Computed values

Task: estimate the SCAN+rVV10 result for Al2GaPt9 (P-3m1, no. 164).
Answer: unit cell volume 169.9 Å³, number of atoms in the cell 12 and volume per atom 14.15 Å³

Q: What does r2SCAN meta-GGA give for Ag2Cu2SbSn (P4mm, no. 99)?
A: The unit cell volume (Z = 1) is 109.3 Å³ and the volume per atom is 18.22 Å³.